First-principles data

When a slab cut parallel to the (11-20) plane of MgIr2Zn6 (about 7 Å thick ({10-10} on the underlying hexagonal axes)) is calculated with MS-PBEl (remark: doubtful), the electronic DOS in a window of about ±0.2 eV centered on the Fermi energy is 0.338 states/eV per atom. We ran vdW-DF-cx+SOC on trigonal NbWS2Te2 (P3m1, #156) and found that its electronic DOS in a window of about ±0.2 eV centered on the Fermi energy is 0.613 states/eV per atom.